Computed values

r2SCAN gives tetragonal Ti₄CrGa₃ (space group No. 139) a resistivity times mean free path along worst axis of 23.3 ×10⁻¹⁶ Ω m².

r2SCAN predicts that orthorhombic Zr₃Rh₄Si₄ (space group No. 71) has a resistivity times mean free path along worst axis of 27.7 ×10⁻¹⁶ Ω m².